Computed values

Task: estimate the vdW-DF3-opt2 result for BiCuO₂ (No. 11).
Answer: unit-cell volume 130.2 Å³ and number of formula units Z 2